crystal & symmetry & functional & magnetization M [μB/atom] \\
\hline
InLiSiTeSe$_{3}$ & P1, triclinic & r²SCAN+rVV10 & 0.00 \\
Fe2CoZnC & C2/m & DFT (r2SCAN) & 0.00 \\